formula & symmetry & method & remark & result \\
\hline
cubic MgYCuZn & F4̄3m, no. 216 & r2SCAN & - & theoretical density 5.348 g/cm³; mean nearest-neighbor separation 2.901 angstrom; lattice parameter a 6.700 angstrom; average Y-site bond length (8 nearest neighbors) 2.901 angstrom \\
orthorhombic NbCu₂ & Immm, no. 71 & r2SCAN & - & theoretical density 8.88 g/cm³; atomization energy per atom 4.62 eV per atom; total DOS at the Fermi energy 0.404 per eV per atom \\
orthorhombic TiMoGe₂ & Imm2, no. 44 & r2SCAN & - & theoretical density 7.835 g/cm³; mean nearest-neighbor separation 2.701 angstrom; lattice parameter a 3.470 angstrom; cell parameter along the b axis 4.139 angstrom; c lattice constant 8.531 angstrom; average Ge-site bond length (12 nearest neighbors) 2.808 angstrom \\
monoclinic MgCrF₅ & C2/c, no. 15 & HSE06 & - & theoretical density 3.370 g/cm³; mean nearest-neighbor separation 1.899 angstrom; lattice parameter a 8.393 angstrom; cell parameter along the b axis 6.134 angstrom; c lattice constant 7.292 angstrom; conventional-cell β 115.9 degrees \\
a-Ge₀.₁₇Te₀.₀₉Se₀.₇₄ & - & r²SCAN+rVV10 & a learned potential made the glass & mass per unit volume 4.37 g/cm³ \\
trigonal Ge₂CuS₃ & P3̄m1, no. 164 & r2SCAN & - & theoretical density 4.903 g/cm³; mean nearest-neighbor separation 2.561 angstrom; lattice parameter a 3.658 angstrom; c lattice constant 8.914 angstrom; average Cu-site bond length (6 nearest neighbors) 2.514 angstrom \\
monoclinic SiTeSe & P2₁/c, no. 14 & r²SCAN+rVV10 & - & theoretical density 4.27 g/cm³; energy relative to competing phases 22 meV atom⁻¹; atomization energy per atom 3.61 eV per atom \\
monoclinic Hf₁₅OsGe₁₆ & Cm, no. 8 & r2SCAN & - & theoretical density 11.57 g/cm³; energy relative to competing phases 89 meV atom⁻¹; atomization energy per atom 5.76 eV per atom; total DOS at the Fermi energy 0.31 per eV per atom \\